Formula & Space group & Functional & Result \\
\hline
CoGaRhY₂ & Imm2 & DFT-r2SCAN & shortest Co–Rh bond length 2.46 angstrom; shortest Co–Ga bond length 2.52 angstrom; shortest Y–Co bond length 2.85 angstrom \\
CdMnTe₃Zn & Imm2 & r2SCAN+rVV10 & shortest Zn–Te bond length 2.65 angstrom; shortest Mn–Te bond length 2.71 angstrom; shortest Cd–Te bond length 2.80 angstrom \\
ordered SrSnAs₀.₅P₀.₅ & P4mm & r2SCAN+rVV10 & shortest Sn–P bond length 2.46 angstrom; shortest Sn–As bond length 2.54 angstrom; shortest Sr–P bond length 3.07 angstrom; shortest Sr–As bond length 3.09 angstrom \\
I₈PaZn₂ & C2/m & r2SCAN+rVV10 & shortest Zn–I bond length 2.61 angstrom; shortest Pa–I bond length 2.94 angstrom \\